Calculated properties

Sr2Zn4Ge3Bi (P-4m2); r²SCAN; energy above hull: 70 meV/atom; cohesive energy: 2.71 eV/atom; states at Fermi level: 0.18 per eV per atom; unenhanced Sommerfeld coefficient: 4.1 mJ/(mol K²); density: 6.50 g/cm³; formation energy with spin-orbit coupling: -0.359 eV/atom
Hf8Co3Cu (C222); r²SCAN; energy above hull: 74 meV/atom; cohesive energy: 5.92 eV/atom; states at Fermi level: 0.78 per eV per atom; unenhanced Sommerfeld coefficient: 22.1 mJ/(mol K²); density: 12.76 g/cm³; formation energy with spin-orbit coupling: -0.179 eV/atom
intermetallic YScIrCu (F-43m, No. 216); r²SCAN; energy above hull: 58 meV/atom; cohesive energy: 5.42 eV/atom; states at Fermi level: 0.57 per eV per atom; unenhanced Sommerfeld coefficient: 5.40 mJ/(mol K²); density: 8.73 g/cm³; formation energy with spin-orbit coupling: -0.623 eV/atom
intermetallic Sc5CuIn3 (P63/mcm, No. 193); r²SCAN; energy above hull: 37 meV/atom; cohesive energy: 3.91 eV/atom; states at Fermi level: 0.77 per eV per atom; unenhanced Sommerfeld coefficient: 16.29 mJ/(mol K²); density: 5.28 g/cm³